Calculations on Hf<sub>3</sub>GeO (space group Cmcm, #63) (+2.4% uniaxial strain parallel to [100]) with LDA (VWN) yield a density of states within about 0.2 eV of the Fermi level of 0.359 states/eV per atom.

Calculations on Ir<sub>3</sub>Sn<sub>4</sub> (space group C2/m, #12) with PBEsol yield a density of states within about 0.2 eV of the Fermi level of 0.552 states/eV per atom.

With HSE06, we obtain for CoTi<sub>2</sub>Se<sub>4</sub> (space group C2/m, #12) a density of states within about 0.2 eV of the Fermi level of 0.232 states/eV per atom, a spin polarisation near the Fermi level of -48.71 % and a largest spin moment on one atom of 1.983 μB.

Calculations on epsilon1-tricopper germanide (+2% axial strain along [100] at fixed cross-section) with PBEsol yield a density of states within about 0.2 eV of the Fermi level of 0.273 states/eV per atom, an energy relative to the unstrained cell of 2.950 meV/atom and a uniaxial stress, positive in tension of 4.119 GPa.